- tau-boride Ti$_{3}$Co$_{20}$B$_{6}$: r²SCAN states at the Fermi level per eV per atom of its element (Ti 3d) 0.50, states at the Fermi level per eV per atom of its element (Co 3d) 0.62, states at the Fermi level per eV per atom of its element (B 2p) 0.18
- Rh$_{2}$SnS$_{3}$ (P$\bar{3}$m1): r²SCAN states at the Fermi level per eV per atom of its element (Rh 4d) 0.21, states at the Fermi level per eV per atom of its element (Sn 5s) 0.071, states at the Fermi level per eV per atom of its element (Sn 5p) 0.068, states at the Fermi level per eV per atom of its element (S 3p) 0.11
- CuZn$_{6}$Al$_{2}$ (C2/m): r²SCAN states at the Fermi level per eV per atom of its element (Cu 3d) 0.067, states at the Fermi level per eV per atom of its element (Zn 3d) 0.007, states at the Fermi level per eV per atom of its element (Al 3p) 0.23
- CuZn5 (Pmma): r²SCAN states at the Fermi level per eV per atom of its element (Cu 3d) 0.048, states at the Fermi level per eV per atom of its element (Zn 3d) 0.004
- VNi$_{5}$Al$_{4}$ (P4/mmm): r²SCAN states at the Fermi level per eV per atom of its element (V 3d) 1.14, states at the Fermi level per eV per atom of its element (Ni 3d) 0.53, states at the Fermi level per eV per atom of its element (Al 3p) 0.23
- CaCoGa$_{3}$ (Pnma): r²SCAN states at the Fermi level per eV per atom of its element (Ca 3d) 0.37, states at the Fermi level per eV per atom of its element (Co 3d) 1.03, states at the Fermi level per eV per atom of its element (Ga 4s) 0.040, states at the Fermi level per eV per atom of its element (Ga 4p) 0.32
- Ru$_{2}$Sn$_{3}$ (Pcca): r²SCAN states at the Fermi level per eV per atom of its element (Ru 4d) 0.070, states at the Fermi level per eV per atom of its element (Sn 5s) 0.003, states at the Fermi level per eV per atom of its element (Sn 5p) 0.010
- Co2Se2ICl (Pmm2): r2SCAN+rVV10 states at the Fermi level per eV per atom of its element (Co 3d) 0.21, states at the Fermi level per eV per atom of its element (Se 4p) 0.063, states at the Fermi level per eV per atom of its element (I 5p) 0.12, states at the Fermi level per eV per atom of its element (Cl 3p) 0.027
- Nb5FeRu10B4 (P4/m): r²SCAN states at the Fermi level per eV per atom of its element (Nb 4d) 0.47, states at the Fermi level per eV per atom of its element (Fe 3d) 0.26, states at the Fermi level per eV per atom of its element (Ru 4d) 0.29, states at the Fermi level per eV per atom of its element (B 2p) 0.064
- Ta$_{4}$ZnAlC$_{2}$ (P$\bar{6}$m2): r²SCAN states at the Fermi level per eV per atom of its element (Ta 5d) 0.62, states at the Fermi level per eV per atom of its element (Zn 3d) 0.028, states at the Fermi level per eV per atom of its element (Al 3p) 0.12, states at the Fermi level per eV per atom of its element (C 2p) 0.067
- SrAu$_{2}$In$_{6}$ (P4/mmm): r²SCAN states at the Fermi level per eV per atom of its element (Sr 4d) 0.39, states at the Fermi level per eV per atom of its element (Au 5d) 0.072, states at the Fermi level per eV per atom of its element (In 5s) 0.12, states at the Fermi level per eV per atom of its element (In 5p) 0.38
- Pd$_{4}$AgS (C2/c): r²SCAN states at the Fermi level per eV per atom of its element (Pd 4d) 0.40, states at the Fermi level per eV per atom of its element (Ag 4d) 0.065, states at the Fermi level per eV per atom of its element (S 3p) 0.57
- Sr$_{5}$GaGe$_{2}$ (I4/mcm): r²SCAN states at the Fermi level per eV per atom of its element (Sr 4d) 0.21, states at the Fermi level per eV per atom of its element (Ga 4s) 0.003, states at the Fermi level per eV per atom of its element (Ga 4p) 0.71, states at the Fermi level per eV per atom of its element (Ge 4s) 0.002, states at the Fermi level per eV per atom of its element (Ge 4p) 0.44
- Ba4Ir (Fdd2): r²SCAN states at the Fermi level per eV per atom of its element (Ba 5d) 0.50, states at the Fermi level per eV per atom of its element (Ir 5d) 0.10
- Sr$_{2}$ZnGe$_{2}$ (C2/m): r²SCAN states at the Fermi level per eV per atom of its element (Sr 4d) 0.070, states at the Fermi level per eV per atom of its element (Zn 3d) 0.002, states at the Fermi level per eV per atom of its element (Ge 4s) 0.014, states at the Fermi level per eV per atom of its element (Ge 4p) 0.054
- YCo3 (Cmcm): r²SCAN states at the Fermi level per eV per atom of its element (Y 4d) 0.41, states at the Fermi level per eV per atom of its element (Co 3d) 0.58
- Cu$_{2}$InSn$_{2}$ (C2/c): r²SCAN states at the Fermi level per eV per atom of its element (Cu 3d) 0.074, states at the Fermi level per eV per atom of its element (In 5s) 0.11, states at the Fermi level per eV per atom of its element (In 5p) 0.24, states at the Fermi level per eV per atom of its element (Sn 5s) 0.068, states at the Fermi level per eV per atom of its element (Sn 5p) 0.38
- Pd5Pt6Zn (Immm): r²SCAN states at the Fermi level per eV per atom of its element (Pd 4d) 1.39, states at the Fermi level per eV per atom of its element (Pt 5d) 1.60, states at the Fermi level per eV per atom of its element (Zn 3d) 0.012
- Cu2InF8 (C2/m): r²SCAN states at the Fermi level per eV per atom of its element (Cu 3d) 0.35, states at the Fermi level per eV per atom of its element (In 5s) 0.001, states at the Fermi level per eV per atom of its element (In 5p) 0.001, states at the Fermi level per eV per atom of its element (F 2p) 0.035
- LaPd$_{3}$Au$_{2}$ (P6/mmm): r²SCAN states at the Fermi level per eV per atom of its element (La 5d) 0.39, states at the Fermi level per eV per atom of its element (La 4f) 0.036, states at the Fermi level per eV per atom of its element (Pd 4d) 0.32, states at the Fermi level per eV per atom of its element (Au 5d) 0.065
- Zr3Ir (I-42m): r²SCAN states at the Fermi level per eV per atom of its element (Zr 4d) 1.02, states at the Fermi level per eV per atom of its element (Ir 5d) 0.28
- NiPdBi2 (P-3m1): r²SCAN states at the Fermi level per eV per atom of its element (Ni 3d) 0.71, states at the Fermi level per eV per atom of its element (Pd 4d) 0.35, states at the Fermi level per eV per atom of its element (Bi 6s) 0.066, states at the Fermi level per eV per atom of its element (Bi 6p) 0.47
- Ti$_{8}$PdZn$_{3}$ (P4/mmm): r²SCAN states at the Fermi level per eV per atom of its element (Ti 3d) 0.87, states at the Fermi level per eV per atom of its element (Pd 4d) 0.20, states at the Fermi level per eV per atom of its element (Zn 3d) 0.017
- TiPdPtGa (F-43m): r²SCAN states at the Fermi level per eV per atom of its element (Ti 3d) 1.45, states at the Fermi level per eV per atom of its element (Pd 4d) 0.47, states at the Fermi level per eV per atom of its element (Pt 5d) 0.37, states at the Fermi level per eV per atom of its element (Ga 4s) 0.041, states at the Fermi level per eV per atom of its element (Ga 4p) 0.39